Computed values

In$_4$Sn$_4$Bi$_3$Sb (indium tin bismuth antimonide) in P-43m by PET-OMAD-S (machine-learned potential) -> formation enthalpy 0.12 eV per atom
Cu$_5$O$_8$Se$_2$Cl$_2$ in P2$_1$/c by r²SCAN -> compression modulus 38 GPa
K2Au2SnS4 in P-1 by r2SCAN+rVV10 -> principal component of the electric field gradient at the tin site -4.71 ×10²¹ V/m², asymmetry parameter of the electric field gradient at Sn 0.63
Rb3Pb2US6 in C2/m by r2SCAN+rVV10 -> first-neighbor distance r(U–S) 2.65 Å, first-neighbor distance r(Pb–S) 2.96 Å, first-neighbor distance r(Rb–S) 3.25 Å
MnN$_2$Br$_2$ in C2/m by r2SCAN+rVV10 -> N quadrupolar coupling constant C$_Q$ (absolute value) 5.67 MHz, frequency of the uppermost N NQR line 4.26 MHz, principal component of the electric field gradient at the bromine site -2.84 ×10²¹ V/m², asymmetry parameter of the electric field gradient at Br 0.11, Br quadrupolar coupling constant C$_Q$ (absolute value) 21.2 MHz, frequency of the uppermost Br NQR line 10.6 MHz
BGO (bismuth germanate), Ti$_\text{Bi}$, 1 of 8 replaced by OFR2 -> total spin magnetic moment of the cell 1 μ_B, max. atomic spin moment m$_s$ 0.803 μ_B
wurtzite magnesium telluride, -1.5% [11-20] uniaxial strain by HSE -> calculated smallest direct gap 3.266 eV, orientationally averaged effective hole mass (harmonic average) 0.575 mₑ, E$_{strain}$ 0.896 meV/atom, σ (uniaxial, tension positive) -0.570 GPa [measured: unstrained MgTe (β, wurtzite, P63mc): band gap = 3.49 eV (direct)]
defect chalcopyrite zinc aluminum selenide, Mg$_\text{Al}$, Wyckoff position 2b at (0, 0, 0.5) by r2SCAN with HSE06 band edges (remark: further charges may be stable) -> ZPL (e⁻ capture at q = 0) 2.51 eV, Franck-Condon shift d$_{FC}$ for capture of an electron by a center of charge 0 0.57 eV, ⟨ħω⟩ (e⁻ capture, initial q = 0) 26 meV, Huang–Rhys factor (lower bound) for electron capture in the 0 charge state 22.1, configuration-coordinate crossing-point barrier for electron capture by the 0 charge state 1.64 eV, PL peak position for radiative electron capture by the 0 charge state 1.94 eV
RhGa2Al6 in P-62m by HSE12s -> density of states within about 0.2 eV of the Fermi energy 0.211 states/eV per atom
Hf$_3$CoRu$_2$ intermetallic in P4/mmm by r²SCAN -> unscreened intraband plasma energy 4.22 eV, minimum unscreened ħω_p over polarizations 4.15 eV, lowest-energy plasmon 13.02 eV, solar absorptance of an opaque sample 49 %, visible light transmittance of a 10 nm film 23 %, hyperbolic spectral bandwidth Δ(ħω) 0.00 eV
NaHg(SO4)F in C2/c by r²SCAN -> effective mass of electrons 0.69 mₑ
Sc$_4$MgRh$_3$ intermetallic in P4/mmm by r²SCAN -> average volume of scandium atoms by Bader partitioning 11.3 Å3, average volume of magnesium atoms by Bader partitioning 7.5 Å3, average volume of rhodium atoms by Bader partitioning 29.7 Å3
Zr$_6$GeAs$_3$P$_2$ in C2/m by r²SCAN -> 4s orbital population per As atom (occupied states) 1.5, arsenic 4s band centre (filled states only, Fermi level at zero) -11.69 eV, 4p orbital population per As atom (occupied states) 3.8, arsenic 4p band centre (filled states only, Fermi level at zero) -3.69 eV, 3p orbital population per P atom (occupied states) 3.8, phosphorus 3p band centre (filled states only, Fermi level at zero) -4.30 eV
K$_4$GeSe$_4$ in P-43n, Sb$_\text{Ge}$, 6c site (0.25, 0.5, 0) by HSE -> (1+/0) donor level above the valence band 1.82 eV, (1+/0) donor level below the conduction band 1.41 eV, (0/1−) acceptor level above the valence band 2.50 eV, (0/1−) acceptor level below the conduction band 0.73 eV
HgZnS$_2$ (mercury zinc sulfide) in Pmn2$_1$, V$_\text{S}$, Wyckoff 2a (0, 0.11, 0.61), at the chemical potential limit that most favors the defect by r2SCAN with HSE06 band edges -> formation energy at the VBM for charge state +2 -0.22 eV, formation energy at the VBM for charge state 0 0.74 eV, formation energy at the VBM for charge state -1 2.54 eV, formation energy at the VBM for charge state -2 4.13 eV
NpPO$_4$F in P2$_1$/c by r²SCAN -> effective mass of electrons along the crystallographic c axis 5.3 mₑ, m$_e$* (⊥ bc) 42 mₑ